formula  functional  remark  Cahill-Pohl minimum thermal conductivity at 300 K [W/(m K)]  Cahill-Pohl minimum thermal conductivity at high temperature [W/(m K)]  longitudinal speed of sound [km/s]  transverse speed of sound [km/s]
ZrO2-HfO2-Al2O3-Y2O3 glass (32.1 mol% HfO2, 14.2 mol% Al2O3 and 9.3 mol% Y2O3, balance ZrO2)  r2SCAN+rVV10  a learned potential made the glass  1.0  1.2  5.54  2.89
amorphous La53Ti35Y12 oxide  r2SCAN+rVV10  a learned potential made the glass  0.85  0.94  5.00  2.53
Si0.95Mg0.05OxNy glass (N/(N+O) = 0.13)  r2SCAN+rVV10  a learned potential made the glass; the cells have voids  1.2  1.4  6.66  3.92
Ta2O5-La2O3 glass (43 mol% La2O3, balance Ta2O5)  r2SCAN+rVV10  a learned potential made the glass  0.71  0.76  4.07  2.06